Simulation summary

According to r²SCAN, LaPd4Ga8 (I4/mmm) has an imaginary part of the interband dielectric function at 3 eV of 13 and an imaginary part of the interband dielectric function at 5 eV of 9.5.